Simulation summary

Crystal	Symmetry	Theory	Result
PbPa₂F₁₁	Ibam	DFT-r2SCAN	Bader partial charge averaged over Pb sites 1.71 e; Bader partial charge averaged over Pa sites 3.15 e; Bader partial charge averaged over F sites -0.73 e
ScZnSb₂	Cm	DFT-r2SCAN	stiffness coefficient c46 -2.8 GPa